With PBEsol, we obtain for GaAlNP (space group P3m1) (+4.5% uniaxial strain along [0001]) a min. optical phonon freq. at Γ (imag. as negative) of 115.7 1/cm.